DFT results

- orthorhombic V3CrMo (space group Cmcm): PBEsol cell volume (Z = 4) 259.4 Å³, volume per atom 12.97 Å³
- RuSe2 (space group Pnnm): r²SCAN conventional cell volume 110.3 Å³, number of atoms in the cell 6